DFT results

crystal	symmetry	theory	result
Sr2N	R-3m, #166	r²SCAN	unit-cell volume (hexagonal axes, 9 atoms) 268.2 Å³; volume per atom 29.80 Å³
LaRhH6	R-3m, #166	HSE	unit-cell volume (hexagonal axes) 220.3 Å³; number of formula units Z 3; volume per atom 9.180 Å³
ScTiN2	P4/mmm, #123	r²SCAN	unit-cell volume 41.63 Å³; number of atoms in the cell 4
Na2TaNbO6	P4/mmm, #123	GGA-PBEsol	unit-cell volume (10 atoms) 122.9 Å³
Hf2RuRh	Fm-3m, #225	SCAN	unit-cell volume (16 atoms) 265.1 Å³; volume per atom 16.57 Å³
CoI2	Pna21, #33	r2SCAN+U+rVV10	unit-cell volume 434.3 Å³; number of formula units Z 4
Sc2Al	P63/mmc, #194	HSEsol	unit-cell volume 125.0 Å³; number of formula units Z 2
Ba3Zn2O5	C2/c	r²SCAN	unit-cell volume 2120 Å³; number of formula units Z 12
KNa4CoO4	Pmn21, #31	PBE+U	unit-cell volume (20 atoms) 299.8 Å³; volume per atom 14.99 Å³
CdGa4Sb4Se	R3m, #160	HISS	unit-cell volume (hexagonal axes, 30 atoms) 851.0 Å³
TaTiSi	P4/mbm, #127	BEEF-vdW	unit-cell volume 189.7 Å³; number of atoms in the cell 12
Mg4Ag2Zn2Ga	P-1, #2	r²SCAN	unit-cell volume (9 atoms) 162.7 Å³; volume per atom 18.08 Å³
SnSi3	P3m1, #156	GFN1-xTB (tight binding)	unit-cell volume 194.8 Å³; number of formula units Z 2
Sr2GaTaO6	P4/mcc, #124	SevenNet-l3i5 (machine-learned potential)	unit-cell volume 255.2 Å³; number of atoms in the cell 20; volume per atom 12.76 Å³
BiSbSTe2	R3m	PBE+D3(BJ)	unit-cell volume (hexagonal axes) 443.0 Å³; number of formula units Z 3
TaIr2Ga	I4/mmm, #139	MACE-MPA-0 (machine-learned potential)	unit-cell volume 121.5 Å³; number of formula units Z 2
Ge2SSe	R-3m, #166	SevenNet-l3i5 (machine-learned potential)	unit-cell volume (hexagonal axes) 258.9 Å³; number of atoms in the cell 12
PdSnS	Pca21, #29	SCAN+rVV10	unit-cell volume 230.7 Å³; number of formula units Z 4
K3PtIn3O8	R-3m, #166	r²SCAN	unit-cell volume (hexagonal axes, 45 atoms) 675.9 Å³
Sr2CuInO3S	P4/nmm, #129	GGA-PBEsol	unit-cell volume (16 atoms) 254.4 Å³; volume per atom 15.90 Å³
Cs2PdH3Cl	Amm2, #38	LC-ωPBE	unit-cell volume 359.0 Å³; number of formula units Z 2; volume per atom 25.64 Å³
Ti4S6SeTe	P3m1	r2SCAN+rVV10	unit-cell volume (12 atoms) 246.7 Å³; volume per atom 20.56 Å³
Sc2CuAl3	P-6m2, #187	GGA-PBEsol	unit-cell volume (6 atoms) 103.1 Å³
SnSi7C4Ge4	P3m1, #156	SevenNet-l3i5 (machine-learned potential)	unit-cell volume (16 atoms) 258.7 Å³; volume per atom 16.17 Å³
LaFe2P2	I4/mmm, #139	r²SCAN	unit-cell volume 169.0 Å³; number of formula units Z 2
CaTe	P63/mmc	r2SCAN+rVV10	unit-cell volume (Z = 2) 129.2 Å³
SnSiO4	P21/c	PET-OMat-S+D3(BJ) (machine-learned potential)	unit-cell volume 119.4 Å³; number of formula units Z 2
LaFeO3	Imma, #74	HSE12	unit-cell volume (Z = 4) 240.1 Å³
Mg2HgZnO4	P4mm, #99	GGA-PBE	unit-cell volume 94.30 Å³; number of formula units Z 1
GeCdZn4O6	Cm	GGA-PBE	unit-cell volume 326.7 Å³; number of formula units Z 2
AgPt	P4/mmm, #123	GGA-PBE	unit-cell volume 33.20 Å³; number of atoms in the cell 2
Si39C41	Pm, #6	r²SCAN	unit-cell volume 816.8 Å³; number of formula units Z 1; volume per atom 10.21 Å³